Computed values

Q: What does DFT (r2SCAN) give for Na3ReO5 [P3121]?
A: The stiffness coefficient c11 is 87.1 GPa, the stiffness coefficient c12 is 35.2 GPa, the stiffness coefficient c13 is 33.4 GPa, the stiffness coefficient c33 is 76.5 GPa, the stiffness coefficient c44 is 22.2 GPa and the stiffness coefficient c14 is 4.1 GPa.

Task: estimate the DFT (r2SCAN) result for SrAg2Sn2 [I4/mmm].
Answer: percent a-axis strain at 1% volumetric strain 0.40 and percent change in lattice parameter c per 1% change in volume 0.20